DFT results

| Compound | Space group | Functional | Result |
|---|---|---|---|
| SrBa<sub>6</sub>Br<sub>14</sub> | R-3 | DFT (r2SCAN) | shear modulus 10 GPa; Young's modulus 27 GPa |
| Na7Ti13O26 | P-1 | DFT (r2SCAN) | shear modulus 58 GPa; Young's modulus 144 GPa |
| GaY<sub>4</sub>Ge<sub>3</sub> | Pmm2 | DFT (r2SCAN) | shear modulus 60.1 GPa; Young's modulus 145 GPa; Poisson ratio 0.21; density 5.81 g/cm³; hydrostatic bulk modulus 82.8 GPa; universal anisotropy index 0.45 |
| RbTeS<sub>3</sub> | P-1 | r²SCAN+rVV10 | shear modulus 8.1 GPa; Young's modulus 20.4 GPa; Poisson ratio 0.27; density 3.52 g/cm³; hydrostatic bulk modulus 11.9 GPa; universal anisotropy index 3.4 |